Calculated properties

[WC] LiMgP (P63mc): volume of the conventional unit cell (Z = 2) = 107.2 Å³
[PET-MAD-S 1.6+D3(BJ) (machine-learned potential)] CdHgS2 (Pmn21): unit cell volume = 203.0 Å³, number of atoms in the cell = 8
[DFT-r2SCAN] Ta2WMo8 (C2/m): volume of the unit cell = 352.7 Å³, number of formula units Z = 2, volume per atom = 16.03 Å³
[vdW-DF-cx] rock-salt VN (Fm-3m): unit cell volume (Z = 4) = 68.08 Å³, volume per atom = 8.510 Å³
[r2SCAN+U] Mn2GeO4 (I-4): unit-cell volume (Z = 2) = 199.8 Å³, volume per atom = 14.27 Å³
[r2SCAN+rVV10] Sn2SiC (P-6m2): conventional cell volume (Z = 1) = 100.5 Å³
[PET-OMATPES (a learned potential that was trained on r2SCAN), at its own relaxed structure and not DFT's] karelianite (V2O3): unit cell volume (hexagonal axes, Z = 6) = 300.3 Å³
[SevenNet-l3i5 (machine-learned potential)] Ca2OF2 (P-3m1): unit cell volume (5 atoms) = 70.08 Å³
[DFT (LDA)] CuBiNCl (R3m): unit cell volume (hexagonal axes) = 200.8 Å³, number of atoms in the cell = 12
[PET-OMat-S (machine-learned potential)] Ba2Ru (P63mc) (remark: doubtful: it relaxed to a cell whose proportions differ from the given one's by over 8%): conventional cell volume (6 atoms) = 245.3 Å³, volume per atom = 40.88 Å³
[DFT-PBEsol] beta-cristobalite SiO2 (I-42d): volume of the unit cell = 163.6 Å³, number of formula units Z = 4, volume per atom = 13.64 Å³
[DFT-r2SCAN] MgMo2Si2 (P4/mbm): conventional cell volume (10 atoms) = 144.9 Å³
[r2SCAN+rVV10] C19H14Cl2O2 (P-1): conventional cell volume = 764.4 Å³, number of formula units Z = 2, volume per atom = 10.33 Å³
[DFT-r2SCAN] SmAgUO5 (P212121): unit cell volume = 455.7 Å³, number of formula units Z = 4
[SevenNet-l3i5 (machine-learned potential)] Mn2Ir4HgGe (R-3m): unit cell volume (hexagonal axes, Z = 3) = 355.1 Å³
[DFT-r2SCAN] Sr2ScPt7P3 (I-4m2): conventional cell volume = 460.5 Å³, number of atoms in the cell = 26, volume per atom = 17.71 Å³